Computed values

Q: What does LDA+U give for monoclinic VH₄O₂Cl₂ (C2/m, No. 12) (remark: not the ground state)?
A: The magnetic moment is 3.00 μB/formula unit.

Task: estimate the PBEsol result for rhombohedral BFO (BiFeO₃) (R3c, No. 161) (remark: not the ground state).
Answer: total magnetic moment 3.18 μB/formula unit

Q: What does r²SCAN give for Ti3Ge3Sb2S (P4/nmm)?
A: The magnetic moment is 0.00 μB/formula unit.

Q: What does r2SCAN+rVV10 give for rock salt lanthanum monoselenide?
A: The total magnetic moment per formula unit is 0.00 μB.

Task: estimate the r²SCAN result for hexagonal BiTiS₂ (P6₃/mmc, No. 194).
Answer: total magnetic moment 0.00 μB per formula unit

Q: What does LDA give for trigonal HfVPb₃S₁₀ (P3m1, No. 156) (remark: another spin order may be lower)?
A: The net moment per formula unit is 1.08 μB.

Q: What does HSE06+D3 give for tetragonal cadmium germanium nitride (CdGeN₂) (I-42d, No. 122)?
A: The magnetic moment is 0.00 μB per formula unit.

Task: estimate the r2SCAN+rVV10 result for In2Ge3Se2Cl2 (Cm).
Answer: magnetic moment 0.00 μB per formula unit